DFT results

formula & symmetry & system & method & remark & result \\
\hline
Li$_{4}$MgHg$_{3}$ & Immm & - & r²SCAN & - & mean atomic volume 18.3 A^3/atom \\
NaBe2In3F8 & P-3m1 & - & HSE06 & - & computed band gap E$_{g}$ 3.88 eV \\
Be4ZnCd3Se8 & P1 & - & GGA-PBEsol & - & CBM effective mass 0.15 m0 \\
CaY$_{4}$S$_{7}$ & Cm & - & r²SCAN & - & one-dimensional rms displacement of Ca atoms at 0 K 0.050 Å; one-dimensional rms displacement of Y atoms at 0 K 0.042 Å; one-dimensional rms displacement of S atoms at 0 K 0.054 Å \\
C$_{14}$H$_{6}$Br$_{2}$S$_{4}$ & P2$_{1}$/c & - & r2SCAN+rVV10 & - & computed band gap E$_{g}$ 1.84 eV \\
MgSiAsP & Cc & O replacing As & r2SCAN with HSE06 band edges & - & transition level ε(+1/0) measured from the VBM 0.76 eV; transition level ε(+1/0) measured down from the CBM 1.10 eV; transition level ε(0/−1) measured from the VBM 1.26 eV; transition level ε(0/−1) measured down from the CBM 0.60 eV \\
B19 VPt & Pmma & - & r²SCAN & - & max. phonon frequency 297 cm^-1; phonon band center 176 cm^-1; Debye temperature from the mean phonon frequency 338 K; largest phonon band gap 0 cm^-1; ZPVE 32.8 meV/atom; constant-volume specific heat capacity at 298 K 0.190 J/g·K \\
BaSnS2 & P21/c & holes & r2SCAN + SOC & - & S at carrier concentration 1e+18 cm⁻³ and T = 300 K 478 μV K⁻¹; S at carrier concentration 1e+19 cm⁻³ and T = 300 K 284 μV K⁻¹; S at carrier concentration 1e+20 cm⁻³ and T = 300 K 124 μV K⁻¹; S at carrier concentration 1e+21 cm⁻³ and T = 300 K 51 μV K⁻¹ \\
LaLuAg$_{2}$Cu$_{2}$Zn$_{6}$ & Imm2 & - & HSE06 & - & mean atomic volume 17.9 A^3/atom \\
Pb2SnS3 & Amm2 & -0.5% uniaxial strain along [001] & r2SCAN+rVV10 & - & unit cell dimension a 12.58 Å; b 4.113 Å; unit-cell parameter c 11.63 Å; calculated density 6.947 g cm⁻³; average nearest-neighbour interatomic distance 2.650 Å; minimum first-shell distance around Sn 2.530 Å \\
Ca2ZnP & Amm2 & - & r²SCAN & - & V$_{zz}$(Zn) -2.47 ×10²¹ V/m²; Zn quadrupolar asymmetry parameter η$_{Q}$ 0.96; Zn quadrupolar coupling constant C$_{Q}$ (absolute value) 7.27 MHz; highest ν$_{NQR}$(Zn) 1.94 MHz; V$_{zz}$(P) -2.72 ×10²¹ V/m²; P quadrupolar asymmetry parameter η$_{Q}$ 0.35 \\
K$_{2}$TlAlO$_{4}$ & I-4 & - & r²SCAN & - & V$_{zz}$(O) 8.47 ×10²¹ V/m²; O quadrupolar asymmetry parameter η$_{Q}$ 0.19; O quadrupolar coupling constant C$_{Q}$ (absolute value) 5.24 MHz; highest ν$_{NQR}$(O) 1.56 MHz \\
Sc$_{2}$Mo$_{4}$In$_{3}$C$_{3}$ & C2/c & - & r²SCAN & - & heat of formation -0.35 eV per atom \\
La2RuOsP2O2 & P-4m2 & - & r²SCAN & - & La 5d electron count per atom (filled states) 1.4; centroid of the occupied La 5d PDOS (E$_{F}$ = 0) -4.00 eV; La 4f electron count per atom (filled states) 0.2; centroid of the occupied La 4f PDOS (E$_{F}$ = 0) -3.13 eV; Ru 4d electron count per atom (filled states) 7.5; centroid of the occupied Ru 4d PDOS (E$_{F}$ = 0) -2.64 eV \\
EuGa2As2O7 & R32 & - & r²SCAN & - & average frequency weighted by the Eu partial VDOS 91 cm^-1; average frequency weighted by the Ga partial VDOS 254 cm^-1; average frequency weighted by the As partial VDOS 234 cm^-1; average frequency weighted by the O partial VDOS 435 cm^-1 \\
Sr3SbBO3 & P63/mmc & at 600 K & r²SCAN & - & median phonon mean free path for heat conduction 12 nm; median speed of heat-carrying phonons 2.5 km s⁻¹; median lifetime of the phonons responsible for heat conduction 4.7 ps \\
ErYO$_{2}$(OH)$_{2}$ & Pm & - & r²SCAN & 4f levels left out & hull distance 1 meV/atom; calculated density 6.19 g cm⁻³ \\
EuCuSn2 & Cmcm & - & r²SCAN & - & resistivity–mean free path product along the worst axis 38.1 ×10⁻¹⁶ Ω m² \\
InGeS$_{3}$ & C2/m & P = 1 GPa & rev-vdW-DF2 & - & CBM effective mass 0.29 m0 \\
C24H30S2Se4 & P-1 & - & HSE06 & - & computed smallest direct band-gap energy E$_{g}$,dir 1.83 eV; computed energy gap including spin-orbit interaction 1.69 eV \\
Hf$_{2}$Ti$_{4}$C$_{3}$S$_{3}$ & C2/c & - & r²SCAN & - & plasma energy ħω_p 2.54 eV; square root of the mean-square Fermi velocity 3.84 ×10⁵ m/s; ρ$_{0}$ × λ 32.4 ×10⁻¹⁶ Ω m²; minimum unscreened plasma frequency 1.84 eV; maximum Drude plasma frequency 2.83 eV; product of resistivity and electron mean free path along the most favourable axis 26.3 ×10⁻¹⁶ Ω m² \\
Pt$_{3}$AuZn$_{2}$ & P4/mmm & - & r²SCAN & - & V$_{zz}$(Zn) -2.11 ×10²¹ V/m²; Zn quadrupolar asymmetry parameter η$_{Q}$ 0.00; Zn quadrupolar coupling constant C$_{Q}$ (absolute value) 6.24 MHz; highest ν$_{NQR}$(Zn) 1.87 MHz \\
Sr2CoTaO6 & Fm-3m & La on Sr's site, in the growth that favours it most & r2SCAN with HSE06 band edges & further charges may be stable & formation energy with the Fermi level at midgap -0.63 eV \\
La$_{4}$Ir$_{2}$Cu & C2/m & - & r²SCAN & - & mean net atomic charge of La from Bader analysis 1.12 e; mean net atomic charge of Ir from Bader analysis -1.91 e; mean net atomic charge of Cu from Bader analysis -0.66 e \\